Within HSE06+BSE, Sr2Zr3O8 (strontium zirconium oxide) in C2/m, No. 12 (at 4 GPa) is found to have a binding energy of the first direct exciton of 0.899 eV, an energy of the first bright exciton of 4.929 eV and a n at 589 nm including e–h interaction of 2.041.
Al2 Ga3 P4 Sb1 in R3m, No. 160 was studied in SevenNet-l3i5 (machine-learned potential), where its shear modulus (VRH average) equals 34.52 GPa, its Hill-averaged Young's modulus equals 88.77 GPa, its C11 equals 122.2 GPa, its C12 equals 46.95 GPa, its C13 equals 38.84 GPa and its C33 equals 127.7 GPa.
CaGaAlSe4 in P4/nbm was studied in r²SCAN+rVV10 shifted to the HSE06 gap, where its photon energy hν at the 1 per micron onset of direct absorption equals 3.53 eV, its computed absorption onset relative to the band gap equals 0.24 eV, its photon energy hν at the 10 per micron onset of direct absorption equals 4.22 eV, its 589 nm absorption coefficient due to k-conserving transitions equals 0.00 per μm and its ideal solar cell efficiency η (thickness L = 0.5 μm, direct absorption) equals 1.0 %.
Within HSE06 + SOC, valence-band holes in Li7Ge2 (lithium germanide) in Cmmm, No. 65 is found to have a thermoelectric power (TEP) at 300 K with doping of 1e+18 per cubic centimetre of -3 μV/K, a thermoelectric power (TEP) at 300 K with doping of 1e+19 per cubic centimetre of -3 μV/K, a thermoelectric power (TEP) at 300 K with doping of 1e+20 per cubic centimetre of -4 μV/K and a thermoelectric power (TEP) at 300 K with doping of 1e+21 per cubic centimetre of -6 μV/K.
Within r²SCAN, BaCa2Zn6 intermetallic in P6/mmm, No. 191 is found to have a hyperbolic spectral bandwidth Δ(ħω) of 0.00 eV and an absorptive part ε_2 of the interband dielectric function averaged from 800 to 2500 nm of 35.
CaTaNb2O8 (calcium tantalum niobium oxide) in Cmmm, No. 65 was studied in r²SCAN, where its reflectance trough wavelength equals 650 nm and its dip reflectance equals 12 %.
Within r²SCAN, Zr5CuPb3 intermetallic in P63/mcm, No. 193 is found to have an average atomic basin volume of zirconium from Bader analysis of 17.1 Å^3, an average atomic basin volume of copper from Bader analysis of 19.3 Å^3 and an average atomic basin volume of lead from Bader analysis of 30.6 Å^3.
FrCs3Br4 (francium cesium bromide) in Cmmm, No. 65 was studied in r²SCAN, where its computed band-gap energy equals 4.8 eV.